First-principles data

| formula | space group | system | method | remark | result |
|---|---|---|---|---|---|
| Ge3SeTe2 | C2/m, monoclinic | hole carriers | r²SCAN+SOC | The undoped crystal's own electrons and holes change the coefficient by 10 μV/K or more up to 10¹⁸ per cm³ at 300 K, up to 10¹⁹ at 600 K and up to 10²⁰ at 900 K, and the second set's often at heavier doping and lower temperature too. Those values hang on the gap, and on giving electrons and holes the same relaxation time. r2SCAN usually makes a gap too narrow. HSE06 gives these bands a gap of 0.31 eV | maximum power factor divided by relaxation time at 300 K with a Seebeck coefficient magnitude of at least 100 μV/K 4.2 ×10¹⁰ W/(m K² s) |
| cinnabar-type HgSe | P3221 | holes | HSE06+SOC | - | highest power factor normalised by the relaxation time at 300 K 12 ×10¹⁰ W/(m K² s); highest power factor normalised by the relaxation time at 600 K 27 ×10¹⁰ W/(m K² s); highest power factor normalised by the relaxation time at 900 K 44 ×10¹⁰ W/(m K² s) |
| TlBa2SbO6 | Fm-3m | holes | HSE06+SOC | - | highest power factor normalised by the relaxation time at 600 K 86 ×10¹⁰ W/(m K² s); highest power factor normalised by the relaxation time at 900 K 100 ×10¹⁰ W/(m K² s) |
| PRhSb | P21/c, monoclinic | free carriers (electrons) | r²SCAN+SOC | The undoped crystal's own electrons and holes change the coefficient by 10 μV/K or more up to 10¹⁹ per cm³ at 600 K and up to 10²⁰ at 900 K, and the second set's often at heavier doping and lower temperature too. Those values, of which some even have their sign reversed, hang on the gap, and on giving electrons and holes the same relaxation time. r2SCAN usually makes a gap too narrow. HSE06 gives these bands a gap of 0.71 eV | highest power factor normalised by the relaxation time at 300 K 25 ×10¹⁰ W/(m K² s); highest power factor normalised by the relaxation time at 600 K 65 ×10¹⁰ W/(m K² s); highest power factor normalised by the relaxation time at 900 K 93 ×10¹⁰ W/(m K² s) |
| MgZnSe2 | Pmc21 | holes | r²SCAN+SOC | - | highest power factor normalised by the relaxation time at 300 K 7.2 ×10¹⁰ W/(m K² s); highest power factor normalised by the relaxation time at 600 K 19 ×10¹⁰ W/(m K² s); highest power factor normalised by the relaxation time at 900 K 35 ×10¹⁰ W/(m K² s) |
| rhombohedral CsF3Pb | - | free carriers (electrons) | r²SCAN+SOC | - | highest power factor normalised by the relaxation time at 300 K 3.3 ×10¹⁰ W/(m K² s); highest power factor normalised by the relaxation time at 600 K 8.1 ×10¹⁰ W/(m K² s); highest power factor normalised by the relaxation time at 900 K 14 ×10¹⁰ W/(m K² s) |
| GaInS2 | I4/mcm, tetragonal | hole carriers | r²SCAN+SOC | The undoped crystal's own electrons and holes change the coefficient by 10 μV/K or more up to 10²⁰ per cm³ at 300 K, up to 10²⁰ at 600 K and up to 10²⁰ at 900 K, and the second set's often at heavier doping and lower temperature too. Those values, of which some even have their sign reversed, hang on the overlap, and on giving electrons and holes the same relaxation time. r2SCAN can close a real gap. HSE06 gives these bands no gap | highest power factor normalised by the relaxation time at 300 K 14 ×10¹⁰ W/(m K² s); highest power factor normalised by the relaxation time at 600 K 44 ×10¹⁰ W/(m K² s); highest power factor normalised by the relaxation time at 900 K 67 ×10¹⁰ W/(m K² s) |
| α-Na2S2 | - | free carriers (electrons) | r²SCAN+SOC | The undoped crystal's own electrons and holes change the coefficient by 10 μV/K or more up to 10¹⁸ per cm³ at 900 K, and the second set's often at heavier doping and lower temperature too. Those values hang on the gap, and on giving electrons and holes the same relaxation time. r2SCAN usually makes a gap too narrow. HSE06 gives these bands a gap of 1.89 eV | maximum power factor divided by relaxation time at 300 K with a Seebeck coefficient magnitude of at least 100 μV/K 22 ×10¹⁰ W/(m K² s) |
| Br2MoO2 | Cc, monoclinic | hole carriers | HSE06+SOC | - | highest power factor normalised by the relaxation time at 300 K 12 ×10¹⁰ W/(m K² s); highest power factor normalised by the relaxation time at 600 K 29 ×10¹⁰ W/(m K² s); highest power factor normalised by the relaxation time at 900 K 38 ×10¹⁰ W/(m K² s) |
| F11LaZr2 | Ibam, orthorhombic | hole carriers | r²SCAN+SOC | The holes are so heavy that they may hop rather than move in bands, which the calculation assumes | highest power factor normalised by the relaxation time at 300 K 5.5 ×10¹⁰ W/(m K² s); highest power factor normalised by the relaxation time at 600 K 7.1 ×10¹⁰ W/(m K² s); highest power factor normalised by the relaxation time at 900 K 7.3 ×10¹⁰ W/(m K² s) |
| CH4LiO3P | P21/c, monoclinic | hole carriers | r²SCAN+SOC | The holes are so heavy that they may hop rather than move in bands, which the calculation assumes | highest power factor normalised by the relaxation time at 300 K 10 ×10¹⁰ W/(m K² s); highest power factor normalised by the relaxation time at 600 K 14 ×10¹⁰ W/(m K² s); highest power factor normalised by the relaxation time at 900 K 15 ×10¹⁰ W/(m K² s) |
| F6NiRb2 | Fm-3m, cubic | hole carriers | r²SCAN+U+SOC | The holes are so heavy that they may hop rather than move in bands, which the calculation assumes | highest power factor normalised by the relaxation time at 300 K 9.1 ×10¹⁰ W/(m K² s); highest power factor normalised by the relaxation time at 600 K 7.3 ×10¹⁰ W/(m K² s); highest power factor normalised by the relaxation time at 900 K 6.3 ×10¹⁰ W/(m K² s) |
| chalcopyrite AgGaTe2 | - | free carriers (electrons) | HSE06+SOC | - | maximum power factor divided by relaxation time at 600 K with a Seebeck coefficient magnitude of at least 100 μV/K 3.2 ×10¹⁰ W/(m K² s) |
| F3Y | P63/m, hexagonal | hole carriers | r²SCAN+SOC | - | highest power factor normalised by the relaxation time at 300 K 12 ×10¹⁰ W/(m K² s); highest power factor normalised by the relaxation time at 600 K 18 ×10¹⁰ W/(m K² s); highest power factor normalised by the relaxation time at 900 K 21 ×10¹⁰ W/(m K² s) |
| BGaO4Pb | Pnma, orthorhombic | free carriers (electrons) | HSE06+SOC | - | highest power factor normalised by the relaxation time at 300 K 17 ×10¹⁰ W/(m K² s); highest power factor normalised by the relaxation time at 600 K 31 ×10¹⁰ W/(m K² s); highest power factor normalised by the relaxation time at 900 K 41 ×10¹⁰ W/(m K² s) |
| Cu2MgSSe3Si | Cm, monoclinic | free carriers (electrons) | r²SCAN+SOC | - | maximum power factor divided by relaxation time at 300 K with a Seebeck coefficient magnitude of at least 100 μV/K 1.7 ×10¹⁰ W/(m K² s); maximum power factor divided by relaxation time at 600 K with a Seebeck coefficient magnitude of at least 100 μV/K 4.7 ×10¹⁰ W/(m K² s) |
| O8P2PbTi | C2/c, monoclinic | free carriers (electrons) | r²SCAN+SOC | - | highest power factor normalised by the relaxation time at 300 K 12 ×10¹⁰ W/(m K² s); highest power factor normalised by the relaxation time at 600 K 15 ×10¹⁰ W/(m K² s); highest power factor normalised by the relaxation time at 900 K 15 ×10¹⁰ W/(m K² s) |
| C12H12F4O8Zn | P-1, triclinic | hole carriers | HSE06+SOC | The holes are so heavy that they may hop rather than move in bands, which the calculation assumes | highest power factor normalised by the relaxation time at 300 K 1.4 ×10¹⁰ W/(m K² s); highest power factor normalised by the relaxation time at 600 K 0.86 ×10¹⁰ W/(m K² s); highest power factor normalised by the relaxation time at 900 K 0.82 ×10¹⁰ W/(m K² s) |
| AgBHg2S4 | Pmn21, orthorhombic | free carriers (electrons) | HSE06+SOC | - | highest power factor normalised by the relaxation time at 300 K 1.6 ×10¹⁰ W/(m K² s); highest power factor normalised by the relaxation time at 600 K 4.5 ×10¹⁰ W/(m K² s); highest power factor normalised by the relaxation time at 900 K 8.0 ×10¹⁰ W/(m K² s) |
| CuS4ScZr | Imma, orthorhombic | free carriers (electrons) | HSE06+SOC | - | maximum power factor divided by relaxation time at 300 K with a Seebeck coefficient magnitude of at least 100 μV/K 2.1 ×10¹⁰ W/(m K² s); maximum power factor divided by relaxation time at 600 K with a Seebeck coefficient magnitude of at least 100 μV/K 6.0 ×10¹⁰ W/(m K² s) |
| B3Be3F4NaO9Sr3 | R3m, rhombohedral | free carriers (electrons) | HSE06+SOC | - | highest power factor normalised by the relaxation time at 300 K 3.0 ×10¹⁰ W/(m K² s); highest power factor normalised by the relaxation time at 600 K 8.4 ×10¹⁰ W/(m K² s); highest power factor normalised by the relaxation time at 900 K 15 ×10¹⁰ W/(m K² s) |
| Al2BaN4O4Si3 | Cmc21, orthorhombic | free carriers (electrons) | HSE06+SOC | - | highest power factor normalised by the relaxation time at 300 K 3.0 ×10¹⁰ W/(m K² s); highest power factor normalised by the relaxation time at 600 K 8.0 ×10¹⁰ W/(m K² s); highest power factor normalised by the relaxation time at 900 K 14 ×10¹⁰ W/(m K² s) |
| Ag2Mo2O7 | P-1, triclinic | free carriers (electrons) | HSE06+SOC | - | highest power factor normalised by the relaxation time at 300 K 10 ×10¹⁰ W/(m K² s); highest power factor normalised by the relaxation time at 600 K 19 ×10¹⁰ W/(m K² s); highest power factor normalised by the relaxation time at 900 K 20 ×10¹⁰ W/(m K² s) |
| BaO24P6Ti4 | R-3, rhombohedral | hole carriers | HSE06+SOC | The holes are so heavy that they may hop rather than move in bands, which the calculation assumes | highest power factor normalised by the relaxation time at 300 K 4.6 ×10¹⁰ W/(m K² s); highest power factor normalised by the relaxation time at 600 K 4.9 ×10¹⁰ W/(m K² s); highest power factor normalised by the relaxation time at 900 K 5.3 ×10¹⁰ W/(m K² s) |
| BaMgSnSb2 | Cmc21 | holes | r²SCAN+SOC | The undoped crystal's own electrons and holes change the coefficient by 10 μV/K or more up to 10²¹ per cm³ at 300 K, up to 10²¹ at 600 K and up to 10²¹ at 900 K, and the second set's often at heavier doping and lower temperature too. Those values, of which some even have their sign reversed, hang on the overlap, and on giving electrons and holes the same relaxation time. r2SCAN can close a real gap. HSE06 gives these bands no gap | highest power factor normalised by the relaxation time at 300 K 0.25 ×10¹⁰ W/(m K² s); highest power factor normalised by the relaxation time at 600 K 2.2 ×10¹⁰ W/(m K² s); highest power factor normalised by the relaxation time at 900 K 6.0 ×10¹⁰ W/(m K² s) |
| O7Sc3V | C2221, orthorhombic | hole carriers | r²SCAN+SOC | - | highest power factor normalised by the relaxation time at 300 K 10 ×10¹⁰ W/(m K² s); highest power factor normalised by the relaxation time at 600 K 23 ×10¹⁰ W/(m K² s); highest power factor normalised by the relaxation time at 900 K 30 ×10¹⁰ W/(m K² s) |
| B3Ca4LaO10 | Cm, monoclinic | free carriers (electrons) | r²SCAN+SOC | - | highest power factor normalised by the relaxation time at 300 K 7.6 ×10¹⁰ W/(m K² s); highest power factor normalised by the relaxation time at 600 K 14 ×10¹⁰ W/(m K² s); highest power factor normalised by the relaxation time at 900 K 17 ×10¹⁰ W/(m K² s) |
| matlockite-type BrFSr | P4/nmm, tetragonal | hole carriers | r²SCAN+SOC | - | highest power factor normalised by the relaxation time at 300 K 8.1 ×10¹⁰ W/(m K² s); highest power factor normalised by the relaxation time at 600 K 19 ×10¹⁰ W/(m K² s); highest power factor normalised by the relaxation time at 900 K 25 ×10¹⁰ W/(m K² s) |
| Sb2SnTe4 | R-3m, rhombohedral | free carriers (electrons) | HSE06+SOC | - | highest power factor normalised by the relaxation time at 300 K 19 ×10¹⁰ W/(m K² s); highest power factor normalised by the relaxation time at 600 K 67 ×10¹⁰ W/(m K² s); highest power factor normalised by the relaxation time at 900 K 110 ×10¹⁰ W/(m K² s) |
| AlIn3O6 | R-3, rhombohedral | free carriers (electrons) | HSE06+SOC | - | highest power factor normalised by the relaxation time at 300 K 2.1 ×10¹⁰ W/(m K² s); highest power factor normalised by the relaxation time at 600 K 5.8 ×10¹⁰ W/(m K² s); highest power factor normalised by the relaxation time at 900 K 10 ×10¹⁰ W/(m K² s) |
| BaCu3InS4 | Ama2, orthorhombic | hole carriers | HSE06+SOC | - | highest power factor normalised by the relaxation time at 300 K 15 ×10¹⁰ W/(m K² s); highest power factor normalised by the relaxation time at 600 K 28 ×10¹⁰ W/(m K² s); highest power factor normalised by the relaxation time at 900 K 34 ×10¹⁰ W/(m K² s) |
| Li3O6SbZn2 | C2/m, monoclinic | free carriers (electrons) | r²SCAN+SOC | - | highest power factor normalised by the relaxation time at 300 K 2.7 ×10¹⁰ W/(m K² s); highest power factor normalised by the relaxation time at 600 K 7.5 ×10¹⁰ W/(m K² s); highest power factor normalised by the relaxation time at 900 K 13 ×10¹⁰ W/(m K² s) |